Cu₃NiSi₄Y₄ (Pmm2, no. 25)
functional: r2SCAN
conventional cell volume (12 atoms): 222.8 Å³
volume per atom: 18.57 Å³

Ga4Al2N5P (Cm)
functional: PBEsol
unit-cell volume: 297.2 Å³
number of formula units Z: 2

Ti5NbAl6 (Immm)
functional: PBEsol
cell volume V: 380.5 Å³
number of formula units Z: 2

rutile stannic oxide (P4₂/mnm, no. 136)
functional: PBEsol
unit-cell volume (Z = 2): 73.28 Å³
volume per atom: 12.21 Å³

GeO₈SiZr₂ (I4̄, no. 82)
functional: PBEsol
volume of the conventional unit cell: 243.5 Å³
number of formula units Z: 2

AgAuK₂P₂Rb₂ (Pm, no. 6)
functional: PBEsol
volume of the unit cell: 460.9 Å³
number of formula units Z: 2

AgAl₂Cu (I4̄m2, no. 119)
functional: LDA
cell volume: 114.6 Å³
number of formula units Z: 2

gadolinium orthogallate (C2/m, no. 12)
functional: PBEsol
unit cell volume: 252.9 Å³
number of formula units Z: 4